DFT results

At the r²SCAN+rVV10 level, RbNa2AsS4 in I-42m shows a normalized first moment of the occupied S 3p projected density of states about the VBM of -1.42 eV.

According to r²SCAN+U, ZnAlCrO4 in Imma has a B_0 of 205 GPa.

According to r²SCAN with HSE06 band edges, interstitial O in Ca2BiO2(AsO4) in Cmc21 (remark: further charges may be stable) has an unpaired-electron count n_unp at a net charge of +1 of 1, an unpaired-electron count n_unp at a net charge of 0 of 0.00 and an unpaired-electron count n_unp at a net charge of -2 of 0.00.

At the r²SCAN level, CaSi7N10 in Pc shows a highest linear electro-optical (Pockels) coefficient of 4.61 pm/V, a maximum n³r of 35.7 pm/V and a maximum n³r/ε with ε along the applied field of 1.73 pm/V.